Simulation summary

## orthorhombic Ti2Si3(112) surface (space group Pmmn)
RPBE results
remark: on (112), next to Ti
RPBE energy barrier for dissociative chemisorption of H2(g): 0.27 eV
dissociation barrier of adsorbed H2 (RPBE): 0.49 eV
RPBE energy of the H2 dissociation transition state relative to the gas-phase molecule and clean surface: 0.27 eV